Within r2SCAN+rVV10, rhombohedral Na3Y3PaSe8 [R-3m] is found to have a sizes of spin moments (with spin-orbit coupling, Pa) of 0.87 μB.

F on O's site in MgPd2PtO6 [Cmmm] (site 4j at 0 0.15 0.5) was studied in r2SCAN with HSE06 band edges (remark: further charges may be stable), where its unpaired electrons (charge +1) equals 0.00 and its unpaired electrons (charge 0) equals 1.